DFT results

When NbPd₅Al₄ (P4/mmm) is calculated with r2SCAN, the shear modulus of elasticity is 63.6 GPa, the elastic modulus is 171 GPa, the Poisson coefficient is 0.34, the D_calc is 8.35 g/cm³, the bulk modulus is 179 GPa and the universal anisotropy factor AU is 1.5.
When MgPdTeO6 (P-31c) is calculated with r2SCAN, the shear modulus of elasticity is 73.4 GPa, the elastic modulus is 186 GPa, the Poisson coefficient is 0.27, the D_calc is 5.83 g/cm³, the bulk modulus is 122 GPa and the universal anisotropy factor AU is 0.71.
We ran r2SCAN on TiSn₃O₈ (Immm) and found that its shear modulus of elasticity is 101 GPa, its elastic modulus is 263 GPa, its Poisson coefficient is 0.30, its D_calc is 6.30 g/cm³, its bulk modulus is 210 GPa and its universal anisotropy factor AU is 1.7.
We ran r2SCAN on Mg₄Pd₃As (R-3m) and found that its shear modulus of elasticity is 19.5 GPa, its elastic modulus is 54.4 GPa, its Poisson coefficient is 0.39, its D_calc is 6.16 g/cm³, its bulk modulus is 83.4 GPa and its universal anisotropy factor AU is 10.
We ran r2SCAN on NdMnO₄ (I4₁/amd) and found that its shear modulus of elasticity is 40 GPa and its elastic modulus is 110 GPa.
Measurements on BiNbO4 (phase not stated) find a density of 7.297 g/cm³ (from XRD lattice parameters). We ran r2SCAN on BiNbO₄ (P-1) and found that its shear modulus of elasticity is 48.6 GPa, its elastic modulus is 123 GPa, its Poisson coefficient is 0.27, its D_calc is 7.36 g/cm³, its bulk modulus is 85.4 GPa and its universal anisotropy factor AU is 0.89.
When ZrNb₂Sb (Cmcm) is calculated with r2SCAN, the shear modulus of elasticity is 51.5 GPa, the elastic modulus is 138 GPa, the Poisson coefficient is 0.34, the D_calc is 8.15 g/cm³, the bulk modulus is 144 GPa and the universal anisotropy factor AU is 1.0.
We ran r2SCAN on LiGaSnF₆ (P312) and found that its shear modulus of elasticity is 22.6 GPa, its elastic modulus is 60.8 GPa, its Poisson coefficient is 0.35, its D_calc is 4.35 g/cm³, its bulk modulus is 65.7 GPa and its universal anisotropy factor AU is 1.9.
In the lab, Al(OH)3 (P21/c) shows a density of 2.4 g/cm³ (gibbsite, specific gravity). In the lab, Al(OH)3 (phase not stated) shows a bulk modulus of 49 GPa. When gibbsite Al(OH)₃ (P2₁/c) is calculated with r2SCAN+rVV10, the shear modulus of elasticity is 28.3 GPa, the elastic modulus is 74.1 GPa, the Poisson coefficient is 0.31, the D_calc is 2.51 g/cm³, the bulk modulus is 62.1 GPa and the universal anisotropy factor AU is 6.0.
We ran r2SCAN on RuO3 (P6322) and found that its shear modulus of elasticity is 116 GPa and its elastic modulus is 286 GPa.
We ran r2SCAN on Na₂AlBO₄ (I-4) (no spin) and found that its shear modulus of elasticity is 60.5 GPa and its elastic modulus is 154 GPa.
When GeSeS (P-1) is calculated with r2SCAN+D4, the shear modulus of elasticity is 8 GPa and the elastic modulus is 20 GPa.